| formula | space group | system | method | result |
|---|---|---|---|---|
| PrMn2Ge2 | I4/mmm | - | r²SCAN | mean Bader basin volume (Pr) 21.1 Å³; mean Bader basin volume (Mn) 14.5 Å³; mean Bader basin volume (Ge) 23.1 Å³ |
| GaP0.891As0.109 | F-43m | random alloy | r²SCAN | mixing energy 2.4 meV/atom; interaction parameter 0.050 eV per shared site; density 4.27 g/cm³; volume above Vegard's law 0.0 % |
| monoclinic AlIrBr6 | C2 | - | r²SCAN+rVV10 | hole mass (along c) 1.9 m_e; hole mass (normal to the bc plane) 2.2 m_e; hole mass (along b) 2.8 m_e |
| trigonal TlHgGaF6 | P312 | - | r²SCAN | electrons per atom (filled shells, Tl 6s) 1.9; band centre from the valence band top (filled shells, Tl 6s) -1.46 eV; electrons per atom (filled shells, Tl 6p) 0.3; band centre from the valence band top (filled shells, Tl 6p) -3.04 eV; electrons per atom (filled shells, Hg 5d) 9.9; band centre from the valence band top (filled shells, Hg 5d) -4.30 eV |